First-principles data

compound  space group  system  expt.  method  remark  result
anti-Ruddlesden-Popper Ba4Sb2O  I4/mmm, #139  -  -  r2SCAN + spin-orbit coupling  The undoped crystal's own electrons and holes change the coefficient by 10 μV/K or more up to 10¹⁸ per cm³ at 900 K, and the second set's often at heavier doping and lower temperature too. Those values hang on the gap, and on giving electrons and holes the same relaxation time. r2SCAN usually makes a gap too narrow. HSE06 gives these bands a gap of 0.95 eV  intrinsic Seebeck coefficient along the a axis at 600 K -101 μV K⁻¹; intrinsic Seebeck coefficient along the a axis at 900 K -118 μV K⁻¹; intrinsic Scc(600 K) -578 μV K⁻¹; intrinsic Scc(900 K) -424 μV K⁻¹
aluminum vanadium oxide AlV2O4  I4_1/amd, #141  -  -  r2SCAN+U  -  logarithmic volume derivative of the magnetic moment 0.28; bulk modulus (K) 215 GPa
manganese iron cobalt silicide MnFeCoSi  F-43m, #216  -  -  r²SCAN  -  reflection dip wavelength λ_dip 540 nm; dip reflectance 44 %
zircon-type lutetium orthophosphate  -  -  refractive index = 1.675 (at 589 nm, in the basal plane)  HSE  -  high-frequency relative permittivity 3.06; optical refractive index 1.75; optical birefringence 0.090; reflectance R (hν < Eg) 0.074; electronic part of the polarisability (αel) 6.69 Å³ per formula unit
Ti2MoIr intermetallic  P4/mmm, #123  193Ir nuclear gamma resonance (NGR) spectrum  -  r²SCAN  -  Ir isomer shift relative to Ir metal 1.48 mm/s
magnesium palladium antimonide Mg2Pd5Sb  Pbam, #55  -  -  r²SCAN  -  CIE L* 82; redness (a*) -2; b* value 4; C*ab 5
Fm-3m Cu(100) on Cmcm La3TaO7(100)  -  -  -  r2SCAN+rVV10  this method failed a lab check: work of separation  work of interfacial separation 0.72 J/m²
CaAl2Si2-type BaCd2As2  P-3m1  -  -  r2SCAN+rVV10 shifted to the HSE06 gap  -  refractive index perpendicular to the c axis at 589 nm 4.04; real part of the refractive index for E ∥ c at 589 nm 3.93
MgPSeS2  C2/m, #12  CB electrons  -  HSE06 + spin-orbit coupling  -  Seebeck coefficient S at T = 600 K and doping concentration 1e+18 cm⁻³ -634 μV K⁻¹; Seebeck coefficient S at T = 600 K and doping concentration 1e+19 cm⁻³ -436 μV K⁻¹; Seebeck coefficient S at T = 600 K and doping concentration 1e+20 cm⁻³ -244 μV K⁻¹; Seebeck coefficient S at T = 600 K and doping concentration 1e+21 cm⁻³ -89 μV K⁻¹
scandium indium nitride Sc4In3N7  Imm2, #44  Pb atom occupying an In lattice site (PbIn) (site 3 of 3), 1 of 6 replaced  -  r²SCAN  -  energy of substitution 2.70 eV
Zn2Ge2AsP3  C2  -  -  HSE06 + spin-orbit coupling  -  intrinsic conductivity normalised by the scattering time τ along the axis of highest σ at 900 K 0.00021 ×10¹⁸ per Ω m s; second-largest principal value of intrinsic σ/τ at 900 K 0.00019 ×10¹⁸ per Ω m s; σ3/τ (undoped, 900 K) 0.00019 ×10¹⁸ per Ω m s
lead rhenium fluoride PbReF6  R-3m, #166  -  -  HSE06+BSE  -  lowest direct exciton binding energy 2.760 eV; lowest dipole-allowed exciton energy 3.556 eV